| Formula | Space group | Functional | Result |
|---|---|---|---|
| CaCu2Zn4 | I4/mmm | r²SCAN | Ca 3d projected DOS at the Fermi level (states/eV per Ca atom) 0.50; Cu 3d projected DOS at the Fermi level (states/eV per Cu atom) 0.089; Zn 3d projected DOS at the Fermi level (states/eV per Zn atom) 0.006 |
| CaLa$_{2}$Ni$_{9}$ | R3m, No. 160 | r²SCAN | Ca 3d projected DOS at the Fermi level (states/eV per Ca atom) 0.15; La 5d projected DOS at the Fermi level (states/eV per La atom) 0.37; La 4f projected DOS at the Fermi level (states/eV per La atom) 0.043; Ni 3d projected DOS at the Fermi level (states/eV per Ni atom) 0.61 |
| Yb$_{2}$Pb | P6$_{3}$/mmc, No. 194 | r²SCAN | Yb 5d projected DOS at the Fermi level (states/eV per Yb atom) 0.097; Yb 4f projected DOS at the Fermi level (states/eV per Yb atom) 0.72; Pb 6s projected DOS at the Fermi level (states/eV per Pb atom) 0.002; Pb 6p projected DOS at the Fermi level (states/eV per Pb atom) 0.085 |
| La6Rh3Pd | P21/m | r²SCAN | La 5d projected DOS at the Fermi level (states/eV per La atom) 0.84; La 4f projected DOS at the Fermi level (states/eV per La atom) 0.078; Rh 4d projected DOS at the Fermi level (states/eV per Rh atom) 0.13; Pd 4d projected DOS at the Fermi level (states/eV per Pd atom) 0.10 |
| La$_{3}$Pt$_{4}$In$_{2}$Ge$_{2}$ | P-3m1, No. 164 | r²SCAN | La 5d projected DOS at the Fermi level (states/eV per La atom) 0.42; La 4f projected DOS at the Fermi level (states/eV per La atom) 0.071; Pt 5d projected DOS at the Fermi level (states/eV per Pt atom) 0.20; In 5s projected DOS at the Fermi level (states/eV per In atom) 0.064; In 5p projected DOS at the Fermi level (states/eV per In atom) 0.38; Ge 4s projected DOS at the Fermi level (states/eV per Ge atom) 0.014 |
| LaRh$_{3}$Sb$_{2}$ | C2/m, No. 12 | r²SCAN | La 5d projected DOS at the Fermi level (states/eV per La atom) 0.27; La 4f projected DOS at the Fermi level (states/eV per La atom) 0.051; Rh 4d projected DOS at the Fermi level (states/eV per Rh atom) 0.34; Sb 5s projected DOS at the Fermi level (states/eV per Sb atom) 0.016; Sb 5p projected DOS at the Fermi level (states/eV per Sb atom) 0.19 |
| Hf$_{7}$Co$_{3}$ | P6$_{3}$mc, No. 186 | r²SCAN | Hf 5d projected DOS at the Fermi level (states/eV per Hf atom) 0.85; Co 3d projected DOS at the Fermi level (states/eV per Co atom) 0.58 |
| Hf$_{8}$C$_{3}$N$_{2}$ | C2/m, No. 12 | r²SCAN | Hf 5d projected DOS at the Fermi level (states/eV per Hf atom) 0.52; C 2p projected DOS at the Fermi level (states/eV per C atom) 0.064; N 2p projected DOS at the Fermi level (states/eV per N atom) 0.054 |
| Y2Ni3PdAs4 | P-4m2 | r²SCAN | Y 4d projected DOS at the Fermi level (states/eV per Y atom) 0.33; Ni 3d projected DOS at the Fermi level (states/eV per Ni atom) 0.46; Pd 4d projected DOS at the Fermi level (states/eV per Pd atom) 0.28; As 4s projected DOS at the Fermi level (states/eV per As atom) 0.027; As 4p projected DOS at the Fermi level (states/eV per As atom) 0.25 |
| Zr5MnBi3 | P-62m | r²SCAN | Zr 4d projected DOS at the Fermi level (states/eV per Zr atom) 0.66; Mn 3d projected DOS at the Fermi level (states/eV per Mn atom) 0.91; Bi 6s projected DOS at the Fermi level (states/eV per Bi atom) 0.012; Bi 6p projected DOS at the Fermi level (states/eV per Bi atom) 0.066 |
| CaSc$_{3}$Al$_{8}$ | R3m, No. 160 | r²SCAN | Ca 3d projected DOS at the Fermi level (states/eV per Ca atom) 0.57; Sc 3d projected DOS at the Fermi level (states/eV per Sc atom) 1.30; Al 3p projected DOS at the Fermi level (states/eV per Al atom) 0.31 |
| CaZn$_{2}$Ga$_{4}$ | C2/m, No. 12 | r²SCAN | Ca 3d projected DOS at the Fermi level (states/eV per Ca atom) 0.14; Zn 3d projected DOS at the Fermi level (states/eV per Zn atom) 0.007; Ga 4s projected DOS at the Fermi level (states/eV per Ga atom) 0.030; Ga 4p projected DOS at the Fermi level (states/eV per Ga atom) 0.19 |